As measured, GdKO8W2 (C2/c) has a density of 7.27 g/cm³ (single crystal). When GdKO8W2 (space group C2/c) is calculated with r2SCAN, the energy above the convex hull is 6 meV/atom, the energy of cohesion is 6.37 eV per atom, the calculated density is 7.14 g/cc and the spin-orbit-corrected formation energy per atom is -2.731 eV per atom.
When Cs3Ni3S8Ta2 (space group C2) is calculated with r²SCAN+rVV10, the energy above the convex hull is 36 meV/atom, the energy of cohesion is 4.77 eV per atom, the calculated density is 4.70 g/cc and the spin-orbit-corrected formation energy per atom is -1.118 eV per atom.
We ran r²SCAN+rVV10 on Bi4Se7Si (space group P-3m1) and found that its energy above the convex hull is 112 meV/atom, its energy of cohesion is 3.16 eV per atom, its calculated density is 7.11 g/cc and its spin-orbit-corrected formation energy per atom is -0.249 eV per atom.
When C11H17N5O5 (space group C2) is calculated with r²SCAN+rVV10, the energy above the convex hull is 239 meV/atom, the energy of cohesion is 4.59 eV per atom and the calculated density is 1.56 g/cc.
When C25H20N2O8 (space group P1) is calculated with r²SCAN+rVV10, the energy above the convex hull is 331 meV/atom, the energy of cohesion is 5.12 eV per atom and the calculated density is 1.52 g/cc.
We ran r2SCAN on GeK2O4Sr (space group I-4) and found that its energy above the convex hull is 58 meV/atom, its energy of cohesion is 4.51 eV per atom and its calculated density is 3.39 g/cc.
We ran r²SCAN+rVV10 on ErRbTe3Zn (space group Cmcm) (remark: 4f levels left out) and found that its energy above the convex hull is 0.0 meV/atom, its calculated density is 5.83 g/cc and its spin-orbit-corrected formation energy per atom is -1.258 eV per atom.
When AgAuBa4O6 (space group Cmcm) is calculated with r2SCAN, the energy above the convex hull is 0.0 meV/atom, the energy of cohesion is 4.72 eV per atom, the calculated density is 7.17 g/cc and the spin-orbit-corrected formation energy per atom is -2.101 eV per atom.
When Cl6GaHfNa (space group P-31c) is calculated with r²SCAN+rVV10, the energy above the convex hull is 43 meV/atom, the energy of cohesion is 3.95 eV per atom, the calculated density is 3.29 g/cc and the spin-orbit-corrected formation energy per atom is -1.867 eV per atom.
When Au3Sb4Y3 (I-43d) is measured, the density is 9.35 g/cm³ (directly measured density). When Au3Sb4Y3 (space group I-43d) is calculated with r2SCAN, the energy above the convex hull is 0.0 meV/atom, the energy of cohesion is 4.21 eV per atom, the calculated density is 9.18 g/cc and the spin-orbit-corrected formation energy per atom is -0.949 eV per atom.
When C6H6FN (space group Pca21) is calculated with r²SCAN+rVV10, the energy above the convex hull is 245 meV/atom, the energy of cohesion is 4.92 eV per atom and the calculated density is 1.52 g/cc.
When ClFHRb3 (space group P21/m) is calculated with r²SCAN+rVV10, the energy above the convex hull is 28 meV/atom, the energy of cohesion is 2.97 eV per atom and the calculated density is 3.08 g/cc.
We ran r²SCAN+rVV10 on C12H33F12N6NaO12Si2 (space group P-1) and found that its energy above the convex hull is 88 meV/atom, its energy of cohesion is 4.43 eV per atom and its calculated density is 1.97 g/cc.
When GdDyCu2O2S2 (space group P4mm) is calculated with r2SCAN (remark: 4f levels left out), the energy above the convex hull is 25 meV/atom, the calculated density is 7.39 g/cc and the net magnetisation (Dy-4f moments not included) is 0.00 μB per formula unit.
We ran r²SCAN+rVV10 on CaF8Sb2 (space group C2/m) and found that its energy above the convex hull is 23 meV/atom, its energy of cohesion is 4.33 eV per atom, its calculated density is 4.24 g/cc and its spin-orbit-corrected formation energy per atom is -2.964 eV per atom.
When GeNaS2 (space group P2/m) is calculated with r2SCAN, the energy above the convex hull is 15 meV/atom, the energy of cohesion is 3.54 eV per atom and the calculated density is 2.78 g/cc.